Q: What does r²SCAN give for rhombohedral Ni3Fe3Se5S3 (#160)?
A: The conventional cell volume (hexagonal axes) is 761.0 Å³ and the number of atoms in the cell is 42.

Task: estimate the r²SCAN result for TaGeSb (P4/nmm).
Answer: unit cell volume (Z = 2) 114.4 Å³

Q: What does MACE-MPA-0 (machine-learned potential) give for orthorhombic LiZrNbCu (#25)?
A: The volume of the conventional unit cell is 133.3 Å³ and the number of atoms in the cell is 8.

Q: What does r²SCAN give for monoclinic Zr2CoGa (#11)?
A: The unit cell volume (Z = 2) is 143.5 Å³.

Q: What does GFN1-xTB (tight binding) give for trigonal NbTi5C6 (#164)?
A: The volume of the conventional unit cell (12 atoms) is 112.1 Å³.

Task: estimate the PBE result for hcp cobalt (#194).
Answer: unit cell volume 21.72 Å³ and number of atoms in the cell 2

Task: estimate the r²SCAN result for M-yttrium tantalate (#15).
Answer: cell volume 294.3 Å³ and number of atoms in the cell 24

Task: estimate the PBEsol result for tetragonal LaZn3Al (#107).
Answer: unit cell volume 191.9 Å³ and number of atoms in the cell 10